rhombohedral LuScW2N6 in R3, no. 146 was studied in r²SCAN+rVV10, where its volume equals 11.7 Å³ per atom.
trigonal GaAl2NP2 in P3m1, no. 156 (-1.5% biaxial strain in the (0001) plane) was studied in DFT (PBEsol), where its lowest optical phonon at the zone centre (negative if imaginary) equals 78.49 cm⁻¹.
Within r²SCAN+rVV10, hexagonal LiBaSb in P6_3/mmc, no. 194 is found to have a hole mass in the heaviest direction of 0.49 mₑ, a holes' distance to the next band at their edge of 0.02 eV, an electrons' least distance to the next band, among the states near their edge of 0.37 eV, a holes' least distance to the next band, among the states near their edge of 0.00 eV, a distance from the electrons' edge to the other spin's of 0.00 eV and a distance from the holes' edge to the other spin's of 0.00 eV.
SiH2Cl2 at 100 °C was studied in B3LYP-D3(BJ), where its saddle energy on oxide equals 0.45 eV and its reaction energy on oxide equals -0.41 eV.
cubic NaLi2Sb in Fm-3m, no. 225 was studied in HSE06@PBE, where its calculated band gap equals 1.24 eV.
tetragonal BaMgGe in P4/nmm, no. 129 was studied in DFT (PBE), where its magnetic moment equals 0.00 μB per atom.
Within r²SCAN+U, LiFeMo2O8 in C2/m is found to have a formation energy of -1.95 eV per atom.
The As_Se defect in a sheet of HfNbSeSTe2 (1 in 6) was studied in DFT (r2SCAN), where its density of states within about 0.4 eV of the Fermi level equals 0.416 states/eV per atom.
NiRu2Al in F-43m was studied in PET-OMat-S (machine-learned potential), where its volume equals 13.3 Å³ per atom.
tetragonal tin arsenide (SnAs) in I4mm, no. 107 (on the lattice of SnP) was studied in LDA (VWN), where its density of states within about 0.2 eV of the Fermi level equals 0.244 states/eV per atom and its mean Fermi velocity equals 14.33 10⁵ m/s.
orthorhombic scandium oxychloride (ScOCl) in Pmmn, no. 59 was studied in r²SCAN+rVV10, where its density equals 2.90 g/cm³, its energy above competing phases equals 18 meV/atom and its cohesive energy equals 6.12 eV/atom.
monoclinic SnZnSi2O6 in C2/c, no. 15 was studied in DFT (r2SCAN), where its lattice constant a equals 10.83 Å, its lattice constant b equals 9.609 Å, its lattice constant c equals 5.440 Å, its density equals 4.200 g/cm³, its mean distance to the nearest neighbour equals 1.707 Å and its β of the conventional cell equals 110.1 °.